scandium yttrium nitride (ScYN$_{2}$) (P4/nmm, #129) by SevenNet-0 (machine-learned potential) -> formation energy from the elements -1.80 eV per atom
yttrium indium fluoride (YInF$_{6}$) (R$\bar{3}$, #148) by r2SCAN+rVV10 -> formation energy from the elements -3.61 eV per atom
sodium zirconium titanium nitride (NaZr$_{2}$TiN$_{4}$) (Cmmm, #65) by r2SCAN -> formation energy from the elements -1.65 eV per atom
Rb2Ba(O2)2 (Ibam) by r2SCAN -> formation energy from the elements -1.52 eV per atom
gadolinium zinc antimonide (Gd$_{2}$ZnSb$_{4}$) (I$\bar{4}$m2, #119) by r2SCAN -> formation energy from the elements -0.76 eV per atom
cesium magnesium antimonide (CsMgSb) (P4/nmm, #129) by r2SCAN+rVV10 -> formation energy from the elements -0.76 eV per atom
chromium ruthenium bromide (CrRuBr$_{6}$) (P2/c, #13) by r2SCAN+U+rVV10 -> formation energy from the elements -0.70 eV per atom
Ca3LaGe8 (P-4m2) by optB88-vdW -> formation energy from the elements -0.46 eV per atom
cristobalite-type BPO4 (I-4) by r2SCAN+rVV10 -> formation energy from the elements -2.52 eV per atom
barium strontium tin oxide (BaSrSnO$_{4}$) (I4mm, #107) by r2SCAN -> formation energy from the elements -2.61 eV per atom
gallium aluminum antimonide (GaAlSb$_{2}$) (P$\bar{4}$m2, #115) by r2SCAN -> formation energy from the elements -0.24 eV per atom
rock-salt TaC (Fm-3m) by PBEsol -> formation energy from the elements -0.68 eV per atom; vs lab value: formation enthalpy -144.8 kJ/mol (rock-salt, 298 K)
rubidium nickel chloride (Rb$_{2}$NiCl$_{6}$) (Fm$\bar{3}$m, #225) by r2SCAN -> formation energy from the elements -1.42 eV per atom
lithium yttrium nickel antimonide (Li$_{3}$Y$_{2}$Ni$_{2}$Sb$_{3}$) (Imm2, #44), no spin by r2SCAN -> formation energy from the elements -0.75 eV per atom
HfGeTe$_{4}$ (Cmc2$_{1}$, #36) by r2SCAN+rVV10 -> formation energy from the elements -0.53 eV per atom
Ge$_{3}$N$_{2}$O$_{3}$ (Cmc2$_{1}$, #36) by MACE-MPA-0 (machine-learned potential) -> formation energy from the elements -0.89 eV per atom
KRu$_{2}$O$_{5}$(OH) (Cc, #9) by r2SCAN -> formation energy from the elements -1.23 eV per atom
Zr$_{2}$MoPd intermetallic (Fm$\bar{3}$m, #225) by r2SCAN -> formation energy from the elements -0.35 eV per atom
lanthanum silver oxide (LaAgO$_{2}$) (R$\bar{3}$m, #166) by r2SCANh -> formation energy from the elements -2.39 eV per atom
lanthanum lead bromide (La$_{5}$Pb$_{3}$Br) (P6$_{3}$/mcm, #193) by PET-OMat-S (machine-learned potential) -> formation energy from the elements -0.88 eV per atom
TlAlSBr2 (Immm) by r2SCAN+rVV10 -> formation energy from the elements -1.10 eV per atom
barium gallium selenide (BaGa$_{2}$Se$_{4}$) (I422, #97) by PBE -> formation energy from the elements -1.09 eV per atom
potassium protactinium fluoride (KPaF$_{6}$) (Cmme, #67) by r2SCAN -> formation energy from the elements -3.90 eV per atom
NaOH·H$_{2}$O (P2$_{1}$, #4) by HSE06+D3 -> formation energy from the elements -1.27 eV per atom; vs lab value: NaOH(H2O) (Pbca): formation enthalpy -732.7 kJ/mol (298 K)